First-principles data

r2SCAN predicts that half-Heusler LaPtBi has a ρ of 10.80 g cm⁻³, a ΔE vs. competing phases of -72 meV/atom, an E_coh of 5.13 eV atom⁻¹ and a total density of states (TDOS) at EF of 0.01 per eV per atom. r2SCAN predicts that NiCuAl2 (P4/mmm) has a formation energy per atom of -0.47 eV atom⁻¹. a learned potential, harmonic, on a structure that the potential relaxed and DFT didn't predicts that Ti4NbC4N (R-3m, #166) has a lowest Γ-point optical phonon frequency from a machine-learned potential (negative if imaginary) of 134 1/cm, a ML-potential frequency of the top Gamma-point phonon excluding the LO shift of 714 1/cm, a lowest vibrational wavenumber among modes that double the unit cell (machine-learned force field, negative when imaginary) of 74 1/cm, a largest imaginary phonon frequency from a machine-learning potential (given as negative, 0 if none) of 0 1/cm, a maximum phonon frequency (machine-learning potential) of 731 1/cm and a ⟨ωph⟩ (ML potential) of 437 1/cm. r2SCAN+rVV10 predicts that SrBiO2Cl (I41/amd, #141) has an atomic volume of 20.0 Å³/atom.